As3Ba7 (No. 186)
functional: r²SCAN+rVV10
volume dependence of the magnetic moment, ∂ln m/∂ln V: 0.28
bulk modulus B: 19.4 GPa